First-principles data

With self-consistent phonons (a learned potential corrected by r2SCAN+rVV10, on DFT's structure as the potential relaxed it when warm), we obtain for Na2PdAs2 [Cmcm] (temperature: 600) a lowest static mode wavenumber in the superlattice at 600 K from SCPH using an r2SCAN-corrected machine-learned force field of 17 cm^-1, a static-limit frequency of the lowest-lying mode that doubles the unit cell, from SCPH at 600 K with a machine-learned potential corrected to the r2SCAN level of 17 cm^-1, a lowest static optical phonon frequency at Γ (SCPH, r²SCAN-corrected potential, 600 K) of 35 cm^-1, an anharmonicity score σ^A at 600 K from SCPH using an r2SCAN+rVV10-corrected MLIP of 0.40, a vibrational free energy at 600 K from SCPH with an r2SCAN-corrected potential of -196.4 meV per atom and a vibrational entropy at 600 K from SCPH with an r2SCAN-corrected machine-learning potential of 281.5 J/(mol K).